{"formula": "V3Al2C", "sg": "P4132, #213", "xc": "r2SCAN", "L* value": 76, "CIELAB a*": 1, "b* coordinate in CIELAB colour space": 0.00, "CIELAB chroma": 1}